Hf1 Li1 Na1 Te3 (space group P21/m) | r2SCAN+rVV10 | Li–Te nearest-neighbor distance: 2.67 Å | Hf–Te nearest-neighbor distance: 2.85 Å | Na–Te nearest-neighbor distance: 3.23 Å
nevskite (BiSe) (space group P-3m1) | r2SCAN+rVV10 | Bi–Se nearest-neighbor distance: 2.86 Å | closest Bi–Bi contact distance: 3.00 Å
C8H16CoO12 (space group P-1) | r2SCAN+U+rVV10 | H–O nearest-neighbor distance: 0.97 Å | H–C nearest-neighbor distance: 1.08 Å | C–O nearest-neighbor distance: 1.25 Å | closest C–C contact distance: 1.39 Å | Co–O nearest-neighbor distance: 2.04 Å
Co1 Fe4 O8 Zn1 (space group F-43m) | r2SCAN+U | Co–O nearest-neighbor distance: 1.97 Å | Zn–O nearest-neighbor distance: 1.97 Å | Fe–O nearest-neighbor distance: 2.03 Å